DFT results

SrZnNi(PO4)2 [P-1] was studied in r²SCAN+U, where its net moment per formula unit equals 0.00 μB.

Within HSEsol, IrAlSi6 [R-3] is found to have a magnetic moment of 0.00 μB/formula unit.

Co9H [I4/mmm] was studied in r²SCAN, where its magnetic moment equals 16.36 μB per formula unit.

Within r²SCAN, Cu16Ta3Nb12WO48 [C2] (remark: the magnetic order is undecided) is found to have a magnetic moment of 1.00 μB per formula unit.

Ba2PrMoO6 [C2/m] was studied in r²SCAN+U (remark: 4f moments left out), where its net magnetic moment equals 0.00 μB/formula unit.

Within DFT-LDA, melilite-type Y2Be2SiO7 is found to have a magnetic moment of 0.00 μB per formula unit.

Within r²SCAN, CdCo3O4 [Pm] (remark: not the ground state) is found to have a total spin moment of 9.02 μB per formula unit.

Within r²SCAN, MgBe2V2O8 [P-3] is found to have a net magnetic moment of 0.00 μB per formula unit.

Within r²SCAN+rVV10, HfOS [P213] is found to have a total spin moment of 0.00 μB per formula unit.

Within r²SCAN, ZrFe3Ge2 [Pmmn] is found to have a net moment of 6.14 μB/formula unit.

Within GGA-PBEsol, Mn2Pt5Co [P3m1] (remark: another spin order may be lower) is found to have a magnetic moment of 9.59 μB per formula unit.

Cr2PBr2I [Pmm2] was studied in DFT-LDA (remark: another spin order may be lower), where its net magnetic moment equals 6.0 μB per formula unit.

Within r²SCANh, BaSr7Ta16O48 [Cm] is found to have a magnetic moment of 0.00 μB/formula unit.

Within r²SCAN, Cs2Ba2O3 [P21/c] is found to have a net magnetic moment of 0.00 μB per formula unit.

Within DFT-LDA, cubic spinel CuRh2O4 is found to have a net magnetic moment of 0.23 μB/formula unit.

Within rev-vdW-DF2, BaPbO2 [Cc] is found to have a net moment of 0.00 μB/formula unit.

Lu3Y2Pt2Pb [I-42m] was studied in r²SCAN (remark: the magnetic order is undecided), where its total spin moment per formula unit equals 0.3 μB.

Within r²SCAN, TiNiB [Pnma] is found to have a net moment per formula unit of 0.4 μB.

Within r²SCAN+rVV10, TlCrS2 [R-3m] (remark: the magnetic order is undecided) is found to have a magnetic moment per formula unit of 3.0 μB.

MnPt2Ga [Fm-3m] was studied in HSEsol (remark: another spin order may be lower), where its total spin moment per formula unit equals 4.54 μB.

Zr2Mo2C3 [C2/m] was studied in r²SCAN, where its total magnetic moment per formula unit equals 0.00 μB.

Ni5Al6 [Immm] was studied in r²SCAN, where its magnetic moment per formula unit equals 0.00 μB.

Within r²SCAN, Ca2NiSi3 [Fmmm] is found to have a total spin moment per formula unit of 0.00 μB.

Cd3Nd [Fm-3m] was studied in PBEsol+SOC (remark: not the ground state), where its total spin moment per formula unit equals 3.46 μB.